Calculated properties

hafnium diselenide (P-3m1, no. 164), temperature: 600, bands: hse06, carriers: holes, doping: 19 by strained cells' stresses (r2SCAN+rVV10) → input longitudinal modulus for the AMSET calculation 68 GPa
Cd$_4$TeS$_3$ (Pmn2$_1$, no. 31) by strained cells' stresses (r2SCAN+rVV10) → input longitudinal modulus for the AMSET calculation 77 GPa